Computed values

Formula & Space group & System & Functional & Result \\
\hline
monoclinic vanadium fluoride VF$_{5}$ & Cc, monoclinic & - & LDA & lowest zone-centre optic mode frequency (negative when imaginary) 13.55 cm-1 \\
monoclinic As$_{2}$Hg$_{3}$In$_{3}$PSe$_{3}$ & Cm, monoclinic & - & PET-MAD-S 1.6 (machine-learned potential) & lowest zone-centre optic mode frequency (negative when imaginary) 25.80 cm-1 \\
L12 TiCo3 & Pm-3m & +1.5% biaxial strain in the (001) plane & SOGGA & lowest zone-centre optic mode frequency (negative when imaginary) 186.8 cm-1 \\
hexagonal Zr-Au-Zn compound ZrAuZn$_{4}$ & P6/mmm, hexagonal & - & PET-MAD-S 1.6 (machine-learned potential) & lowest zone-centre optic mode frequency (negative when imaginary) 66.19 cm-1 \\
rhombohedral GeHfMg$_{2}$Se$_{6}$ & R3, rhombohedral & - & PET-OMAD-S (machine-learned potential) & lowest zone-centre optic mode frequency (negative when imaginary) 62.00 cm-1 \\
monoclinic rubidium lithium zinc oxide RbLiZn$_{3}$O$_{4}$ & Cm, monoclinic & - & r2SCAN & lowest zone-centre optic mode frequency (negative when imaginary) 95.32 cm-1 \\
rhombohedral Ti-Ru-Bi compound Ti$_{2}$Ru$_{3}$Bi$_{2}$ & R3m, rhombohedral & with the lattice vectors of Ti$_{2}$Ru$_{3}$Sb$_{2}$ & PET-MAD-S 1.6 (machine-learned potential) & lowest zone-centre optic mode frequency (negative when imaginary) 94.78 cm-1 \\
hexagonal AsCa$_{2}$Cu$_{2}$Sb & P$\bar{6}$m2, hexagonal & biaxial ε$_{∥}$ = -1.2%, (10$\bar{1}$0) plane & MACE-MPA-0 (machine-learned potential) & lowest zone-centre optic mode frequency (negative when imaginary) 52.67 cm-1 \\
cubic Ti-W-Ni compound Ti$_{2}$WNi & Fm$\bar{3}$m, cubic & - & MACE-MPA-0 (machine-learned potential) & lowest zone-centre optic mode frequency (negative when imaginary) 175.6 cm-1 \\
tetragonal Cl$_{3}$Li$_{7}$O$_{2}$ & I4/mmm, tetragonal & - & vdW-DF3-opt1 & lowest zone-centre optic mode frequency (negative when imaginary) 107.8 cm-1 \\
BaPbC4N4S4 & C2 & - & HSE06 & lowest zone-centre optic mode frequency (negative when imaginary) 32.34 cm-1 \\
rhombohedral beryllium magnesium zinc telluride BeMg$_{2}$Zn$_{2}$Te$_{5}$ & R3m, rhombohedral & uniaxial strain ε = -1.2% along [1$\bar{1}$00] & r2SCAN & lowest zone-centre optic mode frequency (negative when imaginary) 27.82 cm-1; average ε$_{∞}$ 6.408; direction-averaged n(0) 2.531 \\
tetragonal La-Sc compound La$_{4}$Sc & I4/m, tetragonal & - & PBEsol & lowest zone-centre optic mode frequency (negative when imaginary) 58.08 cm-1 \\
monoclinic AsBiGe$_{2}$Se$_{5}$ & Cm, monoclinic & - & PET-OMat-S (machine-learned potential) & lowest zone-centre optic mode frequency (negative when imaginary) -65.76 cm-1 \\
Hf3Fe2Ni & P4/mmm & +2% uniaxial strain along [100] & MACE-MPA-0 (machine-learned potential) & lowest zone-centre optic mode frequency (negative when imaginary) 55.01 cm-1 \\
tetragonal Ga$_{2}$S$_{2}$Te & I4$_{1}$md, tetragonal & ε$_{biax}$ = +1.5% in the (110) plane, all other strains zero & PBEsol & lowest zone-centre optic mode frequency (negative when imaginary) 44.16 cm-1; average ε$_{∞}$ 6.591; direction-averaged n(0) 2.567 \\